Crystal, Theory, Total magnetic moment [μB/formula unit]
L21 SnMnCu2, DFT-PBE, 3.91